{"formula": "Zn3Al2Sb2Te3", "sg": "C2", "xc": "r2SCAN+rVV10", "conventional cell volume [Å³]": 571.6, "number of formula units Z": 2, "volume per atom [Å³]": 28.58}
{"formula": "tetragonal Sn3Ge5", "sg": "P-4m2", "xc": "PET-MAD-S 1.6 (machine-learned potential)", "conventional cell volume [Å³]": 220.1, "number of atoms in the cell": 8, "volume per atom [Å³]": 27.52}
{"formula": "CoBe6", "sg": "R-3", "xc": "r2SCAN", "conventional cell volume (hexagonal axes) [Å³]": 175.3, "number of atoms in the cell": 21}
{"formula": "orthorhombic Pb3GeO8", "sg": "Immm", "xc": "r2SCAN", "conventional cell volume [Å³]": 309.1, "number of formula units Z": 2, "volume per atom [Å³]": 12.88}
{"formula": "orthorhombic SiGe", "sg": "Iba2", "xc": "HSE06", "conventional cell volume (16 atoms) [Å³]": 311.6, "volume per atom [Å³]": 19.48}
{"formula": "hexagonal LaCuO2", "sg": "P63/mmc", "xc": "r2SCAN", "conventional cell volume [Å³]": 144.7, "number of formula units Z": 2}
{"formula": "tetragonal Ge2SnSiP4", "sg": "I-4", "xc": "PBEsol", "remark": "doubtful: it relaxed to a cell whose proportions differ from the given one's by over 8%", "conventional cell volume [Å³]": 317.8, "number of formula units Z": 2}
{"formula": "orthorhombic BaNi5P3", "sg": "Cmcm", "xc": "r2SCAN", "conventional cell volume [Å³]": 503.3, "number of formula units Z": 4}
{"formula": "Li2PdPb", "sg": "F-43m", "xc": "r2SCAN", "conventional cell volume (Z = 4) [Å³]": 271.0, "volume per atom [Å³]": 16.94}
{"formula": "rhombohedral Mg2InAl3O8", "sg": "R-3m", "xc": "PBEsol", "conventional cell volume (hexagonal axes) [Å³]": 434.2, "number of formula units Z": 3}
{"formula": "orthorhombic NaCaMnO4", "sg": "Fdd2", "xc": "r2SCAN", "conventional cell volume (56 atoms) [Å³]": 764.4}
{"formula": "monoclinic Cu2SbAsS8", "sg": "C2", "xc": "PBEsol+D3(BJ)", "conventional cell volume [Å³]": 517.3, "number of atoms in the cell": 24}
{"formula": "Mg4CuZn", "sg": "I422", "xc": "LDA", "conventional cell volume [Å³]": 212.0, "number of formula units Z": 2}
{"formula": "simple cubic silicon", "xc": "PBEsol", "conventional cell volume (1 atom) [Å³]": 15.90}
{"formula": "rhombohedral YAgAu4Al2", "sg": "R-3m", "xc": "r2SCAN", "conventional cell volume (hexagonal axes, 24 atoms) [Å³]": 454.1}
{"formula": "monoclinic Au2Ag2Sn", "sg": "C2/c", "xc": "HSE06", "conventional cell volume [Å³]": 373.3, "number of formula units Z": 4, "volume per atom [Å³]": 18.66}